Simulation summary

According to mBEEF, the scandium hafnium vanadium carbide ScHf2VC4 [P2/m, monoclinic] (-3% biaxial strain in the (010) plane) has a density of states within about 0.2 eV of the Fermi energy of 0.171 states/eV per atom. At the DFT (PBEsol) level, tetragonal TaRu (+1.5% uniaxial strain along [001]) shows a density of states within about 0.2 eV of the Fermi energy of 1.002 states/eV per atom, a ⟨vF⟩ of 5.020 10⁵ m/s, an E_strain of 2.262 meV per atom and a σ_uniaxial (tensile > 0) of 3.589 GPa. At the r2SCAN+D3(BJ) level, Mg2Zn3Al intermetallic [R-3m, rhombohedral] shows a density of states within about 0.2 eV of the Fermi energy of 0.301 states/eV per atom. At the r2SCAN+rVV10 level, the iron rhodium cobalt silicide FeRhCoSi [F-43m, cubic] (+1% uniaxial strain along [001]) shows a density of states within about 0.2 eV of the Fermi energy of 0.632 states/eV per atom, a ⟨vF⟩ of 3.639 10⁵ m/s, a degree of spin polarisation around EF of -51.02 %, a largest local spin magnetic moment μ_spin of 3.255 μB, an E_strain of 0.390 meV per atom and a σ_uniaxial (tensile > 0) of 1.184 GPa. According to r2SCAN+SOC, Ca2PtAu [Amm2] has a density of states within about 0.2 eV of the Fermi energy of 0.354 states/eV per atom and a ⟨vF⟩ of 6.159 10⁵ m/s. At the hybrid DFT (HSE06) level, ScTaMo4 [F-43m] shows a density of states within about 0.2 eV of the Fermi energy of 0.337 states/eV per atom, a modulus of rigidity (Hill average) of 79.92 GPa, a Young's modulus (Voigt–Reuss–Hill average) of 213.6 GPa, an elastic stiffness constant C11 of 305.6 GPa, an elastic stiffness constant C12 of 174.2 GPa and an elastic stiffness constant C44 of 91.08 GPa. According to DFT (r2SCAN), a slab model of the (110) surface of VFe2Pt3 intermetallic (about 8 Å thick ({110} on the underlying tetragonal axes)) (remark: doubtful) has a density of states within about 0.2 eV of the Fermi energy of 0.868 states/eV per atom, a degree of spin polarisation around EF of -36.69 % and a largest local spin magnetic moment μ_spin of 3.388 μB. At the DFT (r2SCAN) level, the (100) surface of Au2Cu2SnSb [I4mm] (6.2 Å film) (remark: doubtful) shows a density of states within about 0.2 eV of the Fermi energy of 0.355 states/eV per atom. According to DFT (PBEsol), the iron gallium silicide FeGaSi2 [Cmcm, orthorhombic] has a density of states within about 0.2 eV of the Fermi energy of 0.406 states/eV per atom. According to DFT-LDA, LaSc2Cu intermetallic [P4mm, tetragonal] (on the lattice of LaY2Cu) has a density of states within about 0.2 eV of the Fermi energy of 1.758 states/eV per atom and a ⟨vF⟩ of 1.768 10⁵ m/s. At the hybrid DFT (HSE06) level, In5PN2Sb2 [C2/m, monoclinic] shows a density of states within about 0.2 eV of the Fermi energy of 0.234 states/eV per atom. According to hybrid DFT (HSE06), the (100) surface of V5Mo7 [C2/m] (19.4 Å film) has a density of states within about 0.2 eV of the Fermi energy of 0.562 states/eV per atom. According to BEEF-vdW, the tin lead arsenide SnPbAs2 [R3m, rhombohedral] (on the lattice of SnSbAs2) has a density of states within about 0.2 eV of the Fermi energy of 0.530 states/eV per atom and a ⟨vF⟩ of 6.028 10⁵ m/s. According to DFT (PBEsol), the (100) surface of tin zinc antimonide SnZn2Sb2 [I4cm, tetragonal] (8.3 Å film) has a density of states within about 0.2 eV of the Fermi energy of 0.319 states/eV per atom. At the r2SCAN+rVV10 level, the calcium gold carbide CaAuC2 [Amm2, orthorhombic] shows a density of states within about 0.2 eV of the Fermi energy of 0.255 states/eV per atom and a ⟨vF⟩ of 5.260 10⁵ m/s. According to r2SCAN+D3(BJ)-ATM+SOC, NbTaMo4 intermetallic [Cmm2, orthorhombic] has a density of states within about 0.2 eV of the Fermi energy of 0.513 states/eV per atom. According to DFT (r2SCAN), YHfSb [P4/nmm] has a density of states within about 0.2 eV of the Fermi energy of 0.737 states/eV per atom, a modulus of rigidity (Hill average) of 46.72 GPa, a Young's modulus (Voigt–Reuss–Hill average) of 119.8 GPa, an elastic stiffness constant C11 of 129.9 GPa, an elastic stiffness constant C12 of 80.92 GPa and an elastic stiffness constant C13 of 59.27 GPa. At the rev-vdW-DF2 level, B2 rhodium aluminide [Pm-3m, cubic] (-2% biaxial strain in the (110) plane) shows a density of states within about 0.2 eV of the Fermi energy of 0.312 states/eV per atom, a ⟨vF⟩ of 5.135 10⁵ m/s, an E_strain of 13.34 meV per atom and an avg. in-plane stress (+ = tension) of -8.313 GPa. At the r2SCAN+rVV10 level, the (101) surface of La3Zn2 intermetallic [I4/mmm, tetragonal] (7.3 Å film) shows a density of states within about 0.2 eV of the Fermi energy of 0.925 states/eV per atom. At the r2SCAN+rVV10 level, the (001) surface of V8Mo4Cr intermetallic [C2/m, monoclinic] (9.1 Å film) shows a density of states within about 0.2 eV of the Fermi energy of 0.990 states/eV per atom. At the MS1 level, Ni3Cu2Co2 [C2/m] shows a density of states within about 0.2 eV of the Fermi energy of 0.587 states/eV per atom, a degree of spin polarisation around EF of -44.89 % and a largest local spin magnetic moment μ_spin of 1.926 μB. At the DFT (PBEsol) level, HfNb5Pd2 intermetallic [Immm, orthorhombic] (+2% biaxial strain in the (100) plane) shows a density of states within about 0.2 eV of the Fermi energy of 1.058 states/eV per atom, an E_strain of 5.121 meV per atom and an avg. in-plane stress (+ = tension) of 2.591 GPa. At the r2SCAN+rVV10 level, the hafnium molybdenum niobium nitride HfMo2NbN4 [Pmm2, orthorhombic] (remark: doubtful: the average over energy may be far from the value at the Fermi level itself, and can even change the other way) shows a density of states within about 0.2 eV of the Fermi energy of 0.288 states/eV per atom. According to DFT (PBEsol), the platinum aluminum germanide PtAl4Ge [P4/mmm, tetragonal] has a density of states within about 0.2 eV of the Fermi energy of 0.230 states/eV per atom. At the DFT (PBEsol) level, NdTaSbO [P4/nmm, tetragonal] (remark: doubtful) shows a density of states within about 0.2 eV of the Fermi energy of 1.752 states/eV per atom. According to HISS, the (110) surface of tungsten manganese silicide WMn2Si [Fm-3m, cubic] (4.1 Å film) has a density of states within about 0.2 eV of the Fermi energy of 0.368 states/eV per atom, a degree of spin polarisation around EF of 14.28 % and a largest local spin magnetic moment μ_spin of 3.635 μB. At the DFT-LDA level, Hf2V3Pt [R-3m] (+1.5% uniaxial strain along [0001], other dimensions held) shows a density of states within about 0.2 eV of the Fermi energy of 0.838 states/eV per atom. According to DFT (r2SCAN), K2Au intermetallic [P6/mmm, hexagonal] has a density of states within about 0.2 eV of the Fermi energy of 0.373 states/eV per atom, a ⟨vF⟩ of 6.449 10⁵ m/s, an elastic stiffness constant C11 of 16.84 GPa, an elastic stiffness constant C12 of 22.31 GPa, an elastic stiffness constant C13 of 4.62 GPa and an elastic stiffness constant C33 of 28.77 GPa. According to rev-vdW-DF2, LuIrSi3 [I4mm] has a density of states within about 0.2 eV of the Fermi energy of 0.263 states/eV per atom. At the HISS level, LaCu4Pd intermetallic [F-43m, cubic] shows a density of states within about 0.2 eV of the Fermi energy of 0.512 states/eV per atom. According to DFT (r2SCAN), the zinc iron sulfide ZnFe3S4 [P-43m, cubic] (remark: not the ground state; doubtful) has a density of states within about 0.2 eV of the Fermi energy of 1.054 states/eV per atom, a modulus of rigidity (Hill average) of 24.40 GPa, a Young's modulus (Voigt–Reuss–Hill average) of 66.14 GPa, an elastic stiffness constant C11 of 133.3 GPa, an elastic stiffness constant C12 of 47.62 GPa and an elastic stiffness constant C44 of 16.43 GPa. At the WC level, the rubidium potassium mercury antimonide RbKHgSb [P-3m1, trigonal] shows a density of states within about 0.2 eV of the Fermi energy of 0.467 states/eV per atom.